Calculations on Zr2FeNiSb2 [R3m] (at 300 K) with DFT (r2SCAN) yield a lattice component of thermal conductivity (κl) of 16 W m-1 K-1, a phonon thermal conductivity of the isotopically pure crystal of 17 W m-1 K-1, a lattice thermal conductivity at a grain size of 100 nm of 10 W m-1 K-1, a lattice component of thermal diffusivity of 7.8 mm²/s, a ρc_v of 2.05 MJ/(m³ K) and a heat-capacity-weighted mean anharmonic linewidth relative to frequency (%) of 0.50.